formula  space group  system  method  remark  result
ScV2Ga4  I4/mmm  -  r²SCAN  -  volume 15.7 Å³ per atom
Ga2Si2O7  P21/c  Ga on Si's site  r2SCAN with HSE06 band edges  further charges may be stable  unpaired electrons (charge +2) 1; unpaired electrons (charge 0) 1; unpaired electrons (charge -1) 0.00
Tl2NiGeO5  P-1  -  r2SCAN+U  -  largest atomic moment 1.68 μB; magnetisation 0.00 T; lead of parallel spins over the best other order -5 meV per magnetic atom
P2_1/c Sr2B2O5(101)/R-3c Al2O3(01-12) junction  -  -  r2SCAN+rVV10 with HSE06 band edges  -  valence offset (film less substrate) 0.0235 eV; conduction offset (film less substrate) -2.00 eV
RbK4AgSb2  R-3m  -  GGA-PBEsol  doubtful  mean electronic relative permittivity 6.887; long-wavelength refractive index (mean over directions) 2.624
tetragonal SiS2  I-42d  +1.6% biaxial strain in the (001) plane, other dimensions held  G0W0+BSE  -  binding energy of the lowest direct exciton 0.326 eV; energy of the lowest bright exciton 4.620 eV; refractive index at 589 nm with excitons 2.362
FeNi3  I4/mmm  -  RPA@PBEsol  doubtful: it includes the strain energy of another functional's geometry  energy of formation -0.11 eV per atom
Fe5Co2  I4/mmm  -  r²SCAN  -  field gradient Vzz (Co) -0.41 ×10²¹ V/m²; field gradient's asymmetry (Co) 0.00; quadrupole coupling size (Co) 4.21 MHz; highest NQR line (Co) 0.902 MHz
RuSb on AlGaAs2(001)  -  -  r2SCAN with HSE06 band edges  this method failed its lab check  electron barrier 1.10 eV; hole barrier 0.64 eV
Sc6MoO12  R-3  -  r²SCAN  -  highest polar longitudinal frequency 769 cm-1
KNaSn2Cl6  R3  -  GGA-PBEsol  -  elastic constant C13 10.12 GPa; elastic constant C33 15.15 GPa; elastic constant C44 5.01 GPa; Poisson's ratio (Hill average) 0.395; longitudinal speed of sound in a polycrystal 2.462 km/s; transverse speed of sound in a polycrystal 1.024 km/s
Fe9Co4  I4/m  u: 6.2, double counting: fixed, bands: r2scan, kelvin: 600  r2SCAN+DMFT at 600 K with U = 6.2 eV and a fixed double counting  -  magnetic ions' share of the states at the poorer edge of the gap by DMFT, taken as 0 if there is no gap or a wide band sets it 0.00 %
ZnTiGa2  P4/mmm  in the MgTiGa2 lattice  HSE  -  computed band gap 0.00 eV
La2UZrN4  P2/m  -  r²SCAN  -  nearest neighbours (U–N) 2.29 Å; nearest neighbours (Zr–N) 2.29 Å; nearest neighbours (La–N) 2.68 Å
Zr2TiPtN  P4/mmm  -  r²SCAN  -  reflectance (450 nm) 47 %; reflectance (550 nm) 48 %; reflectance (633 nm) 51 %; reflectance (650 nm) 52 %
Ti2Pt2S3Se5  Pm  +2.25% uniaxial strain along [001], other dimensions held  PBEsol+DMFT  -  largest lasting moment of a d shell in the paramagnet 0.063 μB; largest instantaneous moment of a d shell 1.453 μB
La2Y5Sc2  P-1  -  r²SCAN  -  net moment 0.00 μB per atom
CaLa2TiO6 (1 0 -1) surface  P2_1/c  -  r²SCAN  -  surface energy 1.09 J/m²
K2CdSnI6  R3  -  GLLB-SC  -  computed smallest direct gap 2.432 eV
TiSi3O8  Cmmm  -  rVV10  -  volume 8.8 Å³ per atom
Ca14Zn4Al12O35  F23  -  r2SCAN with spin–orbit coupling  -  valence spin splitting 1 meV; conduction spin splitting 0.00 meV
TiGe2O6  C2/c  -  r²SCAN  -  mean electron mass 3.20 electron masses
Ni5ZrO4(BO3)2  Pmc21  -  r2SCAN+U  -  bulk modulus 169 GPa
V4Ni  C2/m  -  HSE  -  lowest optical phonon at the zone centre (negative if imaginary) 117.9 cm⁻¹
Rh2AuSi4  R-3m  -  r²SCAN  -  states at the Fermi level per eV per atom of its element (Rh 4d) 0.29; states at the Fermi level per eV per atom of its element (Au 5d) 0.098; states at the Fermi level per eV per atom of its element (Si 3p) 0.30
Ag5Au6Al  Cmmm  -  r²SCAN  metallic, and in good metals electrons carry most of the heat  bulk over shear modulus 5.35; longitudinal sound speed 3.37 km/s; transverse sound speed 1.30 km/s; mean sound speed 1.48 km/s; Debye temperature 171 K; minimum lattice thermal conductivity 0.50 W/(m K)
SrY2Al9  R-3m  -  r²SCAN  -  bulk modulus 74 GPa
YP5 (yttrium pentaphosphide)  P2_1/m  (1 0 0)-oriented surface, outermost layer a half-occupied layer of Y, subsurface 3 P, from the bulk band edges  HSE  -  surface ionization energy 4.91 eV
Tl2AgAsCl6  I4/m  -  r2SCAN+rVV10 shifted to the HSE06 gap  -  computed onset above band gap 0.96 eV; onset of direct absorption at 10 per μm 3.36 eV; direct absorption at 589 nm 0.00 per μm; efficiency of an ideal solar cell 0.5 μm thick by direct absorption 1.4 %
amorphous Si81La14Al5 oxynitride with 56% N  -  -  r2SCAN+rVV10  a learned potential made the glass  density 3.50 g/cm³
inverse Heusler Fe2NiSi  -  -  r²SCAN  -  mean Bader basin volume (Fe) 10.5 Å³; mean Bader basin volume (Ni) 11.2 Å³; mean Bader basin volume (Si) 12.3 Å³
WO2 (tungsten(IV) oxide)  P4_2/mnm  -  r2SCAN+U  -  absorption of a small sphere in water (400 to 700 nm) 13 μm²/μm³; absorption of a small sphere in water (700 to 1350 nm) 11 μm²/μm³